Calculations on Ba2PdH4 [I4/mmm] with PBEsol yield a unit cell volume (14 atoms) of 235.5 Å³ and a volume per atom of 16.82 Å³. With HSE06, we obtain for rhombohedral TiNb₂Ru₄Al [R3̄m, no. 166] a cell volume (hexagonal axes, Z = 3) of 350.6 Å³. With MACE-MPA-0 (machine-learned potential), we obtain for TiNb2Ga3 [Cmmm] a unit-cell volume (Z = 2) of 195.0 Å³. Calculations on Cs2UO4 [I4/mmm] with r2SCAN+rVV10 yield a unit cell volume of 283.5 Å³ and a number of formula units Z of 2.